First-principles data

compound; symmetry; theory; plasma frequency ωp [eV]; RMS Fermi velocity [×10⁵ m/s]; ρ0λ product [×10⁻¹⁶ Ω m²]; lowest Drude plasma frequency [eV]; maximum plasma frequency [eV]; ρλ product along the best axis [×10⁻¹⁶ Ω m²]
monoclinic BaBeCeSe4; P21/m; r2SCAN+rVV10; 2.81; 3.94; 51.3; 0.16; 4.86; 17.3
orthorhombic Ir2ScTi2; Cmcm; r2SCAN meta-GGA; 3.65; 3.81; 15.2; 2.05; 5.14; 8.12
rhombohedral CrMg2S8Ti3; R-3m; r2SCAN meta-GGA; 1.36; 1.68; 49.3; 1.13; 1.47; 45.9
hexagonal Mo13P9Sc; P-6m2; r2SCAN meta-GGA; 2.40; 2.71; 25.2; 1.97; 3.09; 15.8